1. Sr2HgO2Cl2 (space group C2/m): r2SCAN-L unit cell volume (14 atoms) 311.9 Å³
2. 211 MAX phase Cr2AlC: r2SCAN+rVV10 unit cell volume (Z = 2) 89.44 Å³
3. orthorhombic Ba4InGa5Si2 (space group Imm2): PET-OMat-S (machine-learned potential) unit cell volume 705.3 Å³, number of formula units Z 2
4. LaZn3P3 (space group P63/mmc): r2SCAN+rVV10 volume of the conventional unit cell (14 atoms) 283.2 Å³
5. orthorhombic HfNb7C2N6 (space group Pmm2): PET-OMat-S (machine-learned potential) unit cell volume 179.9 Å³, number of atoms in the cell 16
6. hexagonal FeCo6Ge (space group P-6m2): LDA unit cell volume 82.35 Å³, number of atoms in the cell 8
7. KTl3F4 (space group Pm): PET-MAD-S 1.6 (machine-learned potential) unit-cell volume (8 atoms) 166.5 Å³
8. trigonal TiNb8C8 (space group P-31m): r2SCAN unit-cell volume (17 atoms) 199.6 Å³
9. HfTiO4 (space group P21212): MACE-MPA-0 (machine-learned potential) cell volume V 137.9 Å³, number of atoms in the cell 12
10. C7H5N3S2 (space group P1): r2SCAN+D4 unit cell volume 225.9 Å³, number of formula units Z 1
11. rhombohedral PuZnPO (space group R-3m): r2SCAN unit cell volume (hexagonal axes) 415.2 Å³, number of formula units Z 6, volume per atom 17.30 Å³
12. tetragonal Ni5GaP (space group P4/mmm): r2SCAN+SOC volume of the conventional unit cell (Z = 1) 78.77 Å³, volume per atom 11.25 Å³
13. tetragonal YAu3P (space group I4mm): mBEEF (remark: doubtful: it relaxed to a cell whose proportions differ from the given one's by over 8%) conventional cell volume (Z = 2) 190.8 Å³, volume per atom 19.08 Å³
14. monoclinic ordered Sc0.25Al0.75N (space group Pm): PET-MAD-S 1.6+D3(BJ) (machine-learned potential) volume of the conventional unit cell 89.84 Å³, number of atoms in the cell 8
15. cubic Hf4NiPd7Sn4 (space group P-43m): BEEF-vdW unit-cell volume 287.1 Å³, number of atoms in the cell 16, volume per atom 17.95 Å³
16. GeHf3O8 (space group C2): PET-OMat-S (machine-learned potential) unit cell volume 669.9 Å³, number of formula units Z 2
17. zincblende GaAs (space group F-43m): PBE unit cell volume (8 atoms) 192.0 Å³
18. monoclinic Pb3Ge7 (space group Cm): PBE unit-cell volume 580.4 Å³, number of formula units Z 2
19. Cu4Be10AuGa5S20 (space group I-4): r2SCAN unit cell volume 1324 Å³, number of atoms in the cell 80
20. Zr6MnTe2 (space group P-62m): MACE-MPA-0 (machine-learned potential) conventional cell volume 191.4 Å³, number of atoms in the cell 9
21. tetragonal EuPd2Si2 (space group I4/mmm): RPBE volume of the unit cell (Z = 2) 184.7 Å³, volume per atom 18.47 Å³
22. hexagonal CoAl3 (space group P6_3/mmc): MEAM (force field) volume of the unit cell (Z = 2) 116.0 Å³, volume per atom 14.50 Å³
23. trigonal Co2InGe2 (space group P-3m1): vdW-DF-cx unit-cell volume (5 atoms) 75.01 Å³
24. CoCuGaSb (space group Pmc21): SevenNet-l3i5 (machine-learned potential) cell volume V (8 atoms) 126.2 Å³, volume per atom 15.78 Å³